First-principles data

GaPdSc (No. 187) | LDA | unit cell volume (3 atoms) 48.99 Å³
Bi6Y3Lu2La (No. 12) | r2SCAN | unit cell volume (24 atoms) 765.9 Å³
CsFeH3CP2O10 (No. 14) | r2SCAN+U+rVV10 | unit cell volume (72 atoms) 916.6 Å³
CdGeN2 (cadmium germanium nitride) (No. 122) | r2SCAN | unit cell volume (16 atoms) 208.8 Å³